First-principles data

## V2AuGa in P4/mmm
r2SCAN results
mean net atomic charge of V from Bader analysis: 0.82 e
mean net atomic charge of Au from Bader analysis: -1.50 e
mean net atomic charge of Ga from Bader analysis: -0.15 e

## LaBiO4 in P21/c
r2SCAN results
mean net atomic charge of La from Bader analysis: 2.22 e
mean net atomic charge of Bi from Bader analysis: 2.61 e
mean net atomic charge of O from Bader analysis: -1.21 e

## Ti4Ta2Ga3C3 in C2/c
r2SCAN results
mean net atomic charge of Ti from Bader analysis: 1.50 e
mean net atomic charge of Ta from Bader analysis: 1.39 e
mean net atomic charge of Ga from Bader analysis: -0.88 e
mean net atomic charge of C from Bader analysis: -2.05 e

## LaRh3Sb2 in C2/m
r2SCAN results
mean net atomic charge of La from Bader analysis: 1.58 e
mean net atomic charge of Rh from Bader analysis: -0.58 e
mean net atomic charge of Sb from Bader analysis: 0.08 e